Within r²SCAN+U, Ti3O5F in No. 2 is found to have an effective density of states for holes at T = 300 K of 1.9e+20 per cm³, an E(VB) − E(VB−1) in the spin channel of the valence-band maximum of 0.27 eV and an E_VBM − E_VBM(opposite spin) of 2.22 eV.

Cl on O's site in CoBO3 in R-3c (in equilibrium with the phases into which the crystal would decompose) was studied in r²SCAN with HSE06 band edges, where its formation energy ΔE_f with the Fermi level at the center of the bandgap equals 4.64 eV.

CaCe3P4 in No. 65 was studied in DFT (r2SCAN), where its average Ca Bader charge equals 1.46 e, its average Ce Bader charge equals 1.72 e and its average P Bader charge equals -1.66 e.

Within r²SCAN+D3(BJ), ScTlTe3 in Cmc21 is found to have a frequency of the lowest Γ-point optical mode (negative values denote imaginary frequencies) of 22.67 cm-1.